{"formula": "BiGaIn2", "sg": "P4/mmm", "xc": "r²SCAN+rVV10", "electric field gradient V_zz at In [×10²¹ V/m²]": -0.88, "In quadrupolar asymmetry parameter η_Q": 0.00, "size of the In NMR quadrupolar coupling C_Q [MHz]": 16.5, "highest ν_NQR(In) [MHz]": 2.75, "electric field gradient V_zz at Ga [×10²¹ V/m²]": -0.41, "Ga quadrupolar asymmetry parameter η_Q": 0.00}
{"formula": "KSnTe4V", "sg": "Pm", "xc": "r²SCAN+rVV10", "electric field gradient V_zz at V [×10²¹ V/m²]": -6.45, "V quadrupolar asymmetry parameter η_Q": 0.80, "size of the V NMR quadrupolar coupling C_Q [MHz]": 8.11, "highest ν_NQR(V) [MHz]": 1.62}
{"formula": "FeIr2", "sg": "C2/m", "xc": "DFT-r2SCAN", "electric field gradient V_zz at Fe [×10²¹ V/m²]": -0.92}
{"formula": "CsAg(NO3)2", "sg": "C2/m", "xc": "DFT-r2SCAN", "electric field gradient V_zz at Cs [×10²¹ V/m²]": -5.06, "Cs quadrupolar asymmetry parameter η_Q": 0.63, "size of the Cs NMR quadrupolar coupling C_Q [MHz]": 0.420, "highest ν_NQR(Cs) [MHz]": 0.086, "electric field gradient V_zz at Ag [×10²¹ V/m²]": -8.08, "Ag quadrupolar asymmetry parameter η_Q": 0.97}
{"formula": "Zr5Sn3Te", "sg": "P63/mcm", "xc": "DFT-r2SCAN", "electric field gradient V_zz at Sn [×10²¹ V/m²]": 9.53, "Sn quadrupolar asymmetry parameter η_Q": 0.41, "electric field gradient V_zz at Te [×10²¹ V/m²]": 6.46, "Te quadrupolar asymmetry parameter η_Q": 0.00}
{"formula": "Tl2TeI2Br4", "sg": "I4/m", "xc": "r²SCAN+rVV10", "electric field gradient V_zz at Tl [×10²¹ V/m²]": -0.90, "Tl quadrupolar asymmetry parameter η_Q": 0.00, "electric field gradient V_zz at Te [×10²¹ V/m²]": -10.2, "Te quadrupolar asymmetry parameter η_Q": 0.00, "electric field gradient V_zz at I [×10²¹ V/m²]": 49.3, "I quadrupolar asymmetry parameter η_Q": 0.00}
{"formula": "Cu2PdY8", "sg": "C2/m", "xc": "DFT-r2SCAN", "electric field gradient V_zz at Pd [×10²¹ V/m²]": 3.16, "Pd quadrupolar asymmetry parameter η_Q": 0.20, "size of the Pd NMR quadrupolar coupling C_Q [MHz]": 50.5, "highest ν_NQR(Pd) [MHz]": 15.0, "electric field gradient V_zz at Cu [×10²¹ V/m²]": -4.48, "Cu quadrupolar asymmetry parameter η_Q": 0.86}
{"formula": "Ag2Ba8In", "sg": "C2/m", "xc": "DFT-r2SCAN", "electric field gradient V_zz at Ag [×10²¹ V/m²]": -7.51, "Ag quadrupolar asymmetry parameter η_Q": 0.37, "electric field gradient V_zz at In [×10²¹ V/m²]": -1.21, "In quadrupolar asymmetry parameter η_Q": 0.58, "size of the In NMR quadrupolar coupling C_Q [MHz]": 22.6, "highest ν_NQR(In) [MHz]": 3.66}
{"formula": "Cl10Cs4ORu2", "sg": "Pbca", "xc": "r²SCAN+rVV10", "electric field gradient V_zz at Ru [×10²¹ V/m²]": 10.0, "Ru quadrupolar asymmetry parameter η_Q": 0.14, "size of the Ru NMR quadrupolar coupling C_Q [MHz]": 112, "highest ν_NQR(Ru) [MHz]": 33.4, "electric field gradient V_zz at O [×10²¹ V/m²]": -0.82, "O quadrupolar asymmetry parameter η_Q": 0.22}
{"formula": "AsFeMg", "sg": "P4/nmm", "xc": "DFT-r2SCAN", "electric field gradient V_zz at Mg [×10²¹ V/m²]": -0.78, "Mg quadrupolar asymmetry parameter η_Q": 0.00, "size of the Mg NMR quadrupolar coupling C_Q [MHz]": 3.73, "highest ν_NQR(Mg) [MHz]": 1.12, "electric field gradient V_zz at Fe [×10²¹ V/m²]": -0.78, "Fe quadrupolar asymmetry parameter η_Q": 0.00}
{"formula": "CaO4V2", "sg": "C2221", "xc": "r²SCAN+U", "electric field gradient V_zz at Ca [×10²¹ V/m²]": 2.34, "Ca quadrupolar asymmetry parameter η_Q": 0.09, "size of the Ca NMR quadrupolar coupling C_Q [MHz]": 2.31, "highest ν_NQR(Ca) [MHz]": 0.495, "electric field gradient V_zz at V [×10²¹ V/m²]": 5.81, "V quadrupolar asymmetry parameter η_Q": 0.74}
{"formula": "Sr2MgSnS5", "sg": "Cmc21", "xc": "DFT-r2SCAN", "electric field gradient V_zz at Mg [×10²¹ V/m²]": 1.12, "Mg quadrupolar asymmetry parameter η_Q": 0.19, "size of the Mg NMR quadrupolar coupling C_Q [MHz]": 5.39, "highest ν_NQR(Mg) [MHz]": 1.61, "electric field gradient V_zz at Sn [×10²¹ V/m²]": -5.99, "Sn quadrupolar asymmetry parameter η_Q": 0.80}
{"formula": "Bi2MgRb2Zn", "sg": "Ibam", "xc": "r²SCAN+rVV10", "electric field gradient V_zz at Bi [×10²¹ V/m²]": -15.0, "Bi quadrupolar asymmetry parameter η_Q": 0.64, "size of the Bi NMR quadrupolar coupling C_Q [MHz]": 153, "highest ν_NQR(Bi) [MHz]": 24.6}
{"formula": "NaYSiO4", "sg": "Pnma", "xc": "DFT-r2SCAN", "electric field gradient V_zz at Na [×10²¹ V/m²]": 1.31, "Na quadrupolar asymmetry parameter η_Q": 0.46, "size of the Na NMR quadrupolar coupling C_Q [MHz]": 3.29, "highest ν_NQR(Na) [MHz]": 1.70, "electric field gradient V_zz at Y [×10²¹ V/m²]": 8.88, "Y quadrupolar asymmetry parameter η_Q": 0.47}
{"formula": "C3In3Nb4V2", "sg": "C2/c", "xc": "DFT-r2SCAN", "electric field gradient V_zz at V [×10²¹ V/m²]": 1.57, "V quadrupolar asymmetry parameter η_Q": 0.34, "size of the V NMR quadrupolar coupling C_Q [MHz]": 1.98, "highest ν_NQR(V) [MHz]": 0.419}
{"formula": "Au2PtSc", "sg": "P4mm", "xc": "DFT-r2SCAN", "electric field gradient V_zz at Sc [×10²¹ V/m²]": 1.59, "Sc quadrupolar asymmetry parameter η_Q": 0.00, "size of the Sc NMR quadrupolar coupling C_Q [MHz]": 8.44, "highest ν_NQR(Sc) [MHz]": 1.81}